formula, space group, method, remark, result
CaNiScO4, C2/c, r2SCAN+U, -, unit-cell volume (Z = 4) 362.9 Å³
NaLiNb2O6, R3, MACE-MPA-0 (machine-learned potential), -, unit-cell volume (hexagonal axes) 359.7 Å³; number of formula units Z 3
SrTeH₆, C2/m, SevenNet-0 (machine-learned potential), -, unit-cell volume 353.5 Å³; number of formula units Z 2
Co₂PtPdSi₂, P4̄m2, DFT-HSE06, -, unit-cell volume 80.37 Å³; number of formula units Z 1
hcp Ga, P6₃/mmc, DFT-PBEsol, -, unit-cell volume (2 atoms) 35.67 Å³
TiNb₂Mo₃, Amm2, DFT-PBEsol, -, unit-cell volume 192.6 Å³; number of formula units Z 2
CrSn₃P₄, P3̄, r2SCAN+rVV10, -, unit-cell volume 681.6 Å³; number of atoms in the cell 32
In₂AsP, P4̄m2, r2SCAN+rVV10, -, unit-cell volume (4 atoms) 107.1 Å³
SrCa₅O₆, C2/m, PBE0, -, unit-cell volume 344.4 Å³; number of atoms in the cell 24
WNi4, I4/m, DFT-r2SCAN, -, unit-cell volume (10 atoms) 113.6 Å³
D022 Ni₃Nb, -, DFT-PBE, -, unit-cell volume (8 atoms) 99.12 Å³
K2Mo3O10, C2/c, DFT-HSE06, -, unit-cell volume (Z = 4) 1024 Å³
A15 Zr₃Au, -, PET-OMat-S (machine-learned potential), -, unit-cell volume (8 atoms) 169.3 Å³
euclase (BeAlSiO₄(OH)), -, RPBE, -, unit-cell volume (36 atoms) 330.8 Å³; volume per atom 9.190 Å³
As2Se3, P21/c, r2SCAN+D4, -, unit-cell volume (40 atoms) 1145 Å³
rock-salt HfN, Fm-3m, MS2, -, unit-cell volume 90.97 Å³; number of formula units Z 4; volume per atom 11.37 Å³
ScNbO₄, P4̄m2, DFT-PBEsol, -, unit-cell volume (6 atoms) 62.42 Å³
TiNiCu₂, P2₁/m, DFT-PBEsol, -, unit-cell volume (8 atoms) 97.52 Å³; volume per atom 12.19 Å³
SrGa₂As₂O₇, R32, DFT-r2SCAN, -, "unit-cell volume (hexagonal axes, 36 atoms) 582.8 Å³; volume per atom 16.19 Å³"
NbGa3, I4/mmm, DFT-PBE, -, unit-cell volume (Z = 2) 128.7 Å³
YMoN₃, C2/c, DFT-r2SCAN, -, unit-cell volume (40 atoms) 595.2 Å³; volume per atom 14.88 Å³
Cs₂PdF₆, P3̄m1, DFT-HSE06, -, unit-cell volume (Z = 1) 175.8 Å³
Cs₂SeF₂Br₂Cl₂, Fmmm, DFT-r2SCAN, -, unit-cell volume 1109 Å³; number of atoms in the cell 36
Hf₂TaSe₆, R3̄, rev-vdW-DF2, -, unit-cell volume (hexagonal axes) 636.7 Å³; number of formula units Z 3
CoNi₃GeSi₃, Pm, DFT-PBEsol, -, unit-cell volume 96.22 Å³; number of formula units Z 1; volume per atom 12.03 Å³
V4Co5RhPt2, Cm, MACE-MPA-0 (machine-learned potential), -, unit-cell volume 302.6 Å³; number of atoms in the cell 24
Mg₂SnO₄, Cmc2₁, DFT-PBEsol, -, unit-cell volume (Z = 4) 299.1 Å³
CdHgZn₂Te₃Se, Cm, PBE0, -, unit-cell volume 486.5 Å³; number of atoms in the cell 16; volume per atom 30.41 Å³
β-CdIn₂Se₄, I4̄, r2SCAN+rVV10, -, unit-cell volume 400.5 Å³; number of formula units Z 2
IrPd₄Sb₅, C2/c, DFT-r2SCAN, -, unit-cell volume 816.4 Å³; number of atoms in the cell 40; volume per atom 20.41 Å³
Mg₃ZnIn₂, P4/mmm, PET-OMat-S (machine-learned potential), doubtful: it relaxed to a cell whose proportions differ from the given one's by over 8%, unit-cell volume (6 atoms) 130.1 Å³
GdScO3, Pnma, r2SCAN+rVV10, -, unit-cell volume 248.2 Å³; number of atoms in the cell 20